First-principles data

P3121 Se(10-10) on Fd-3m Si(110), fit 3 by r2SCAN+rVV10 → interface separation energy 1.78 J m-2, minimum atom–atom distance between film and substrate 2.29 Å, potential step due to the interface dipole -0.436 eV
monoclinic ScTaO₄(010) with a β-PbF₂(111) overlayer, coincidence cell 3 by r2SCAN+rVV10 → interface separation energy 1.05 J m-2, minimum atom–atom distance between film and substrate 2.00 Å, potential step due to the interface dipole -0.371 eV
orthorhombic SrN₆(011) with a cubic InP(110) overlayer by r2SCAN+rVV10 → interface separation energy 0.622 J m-2, minimum atom–atom distance between film and substrate 2.35 Å, potential step due to the interface dipole 0.369 eV
pyroxene-type BiGaO₃(100) with a tetragonal KAlF₄(001) overlayer by r2SCAN+rVV10 → interface separation energy 0.455 J m-2, minimum atom–atom distance between film and substrate 2.54 Å, potential step due to the interface dipole -1.10 eV
tetragonal WSi₂(110) with a tetragonal MoSi₂(110) overlayer, coincidence cell 2 by r2SCAN+rVV10 → interface separation energy 5.33 J m-2, minimum atom–atom distance between film and substrate 2.60 Å, contact potential difference Φ(MoSi₂) − Φ(WSi₂) -0.165 eV
monoclinic ZrO₂(11-1) with a bcc Ta(100) overlayer by r2SCAN+rVV10 (remark: this method failed a lab check: work of separation) → interface separation energy 2.40 J m-2
Fm-3m Rb2O(110) on Pm-3m Ca3BiN(110) by r2SCAN+rVV10 → interface separation energy 1.09 J m-2, minimum atom–atom distance between film and substrate 2.21 Å, potential step due to the interface dipole -1.42 eV
hexagonal CdSe(11-20) with a tetragonal MnGa(110) overlayer by r2SCAN+rVV10 (remark: this method failed a lab check: work of separation) → interface separation energy 0.86 J m-2
tetragonal CuGaSe₂(110) with a tetragonal InGaP₂(100) [zincblende (110)] overlayer by r2SCAN+rVV10 → interface separation energy 1.49 J m-2, minimum atom–atom distance between film and substrate 2.21 Å, potential step due to the interface dipole 0.0742 eV
cubic BAs(111)B with a trigonal AgScSe₂(0001) overlayer by r2SCAN+rVV10 → interface separation energy 1.02 J m-2, minimum atom–atom distance between film and substrate 1.95 Å, potential step due to the interface dipole -1.36 eV
TiO₂(112) [I4₁/amd] with a L12 Ni₃Si(100) overlayer by r2SCAN+rVV10 (remark: this method failed a lab check: work of separation) → interface separation energy 1.68 J m-2
interface between Cu(111) and MgTiO₃(10−14) (ilmenite structure) by r2SCAN+rVV10 (remark: this method failed a lab check: a work of adhesion's change between two substrates) → work of interfacial separation per unit area 0.90 J m-2, work of adhesion (capped at twice the metal surface energy) 0.90 J m-2, wetting angle 121 deg
Pm-3m NbIr3(100) on P42/nmc ZrO2(001) by r2SCAN+rVV10 (remark: this method failed a lab check: work of separation) → interface separation energy 2.71 J m-2
rhombohedral Bi₂GeTe₄(0001) with a rhombohedral NaInS₂(10-14) overlayer by r2SCAN+rVV10 → interface separation energy 0.30 J m-2, minimum atom–atom distance between film and substrate 3.32 Å, potential step due to the interface dipole 0.16 eV
AlB2-type YbSi₂(11-20) with an α-Pt₂Si(101) overlayer by r2SCAN+rVV10 → interface separation energy 2.56 J m-2, minimum atom–atom distance between film and substrate 2.32 Å
interface between Ag(001) and LaInO₃(100) (orthorhombic perovskite structure) by r2SCAN+rVV10 (remark: this method failed a lab check: a work of adhesion's change between two substrates) → work of interfacial separation per unit area 1.09 J m-2, work of adhesion (capped at twice the metal surface energy) 1.09 J m-2, wetting angle 99.1 deg